| crystal | space group | method | result |
|---|---|---|---|
| NaTm(SO4)2 | P21/m | r2SCAN | wavenumber of the most intense Raman band 1014 1/cm; Raman peak area percent (strongest line) 29; differential Raman cross section per unit volume of the strongest line 62 ×10⁻⁹ per cm per sr; total Raman efficiency S_tot 220 ×10⁻⁹ per cm per sr; mean ε∞ 2.59 |
| CSi7 | R-3m | WC | volume per atom 18.6 A^3/atom |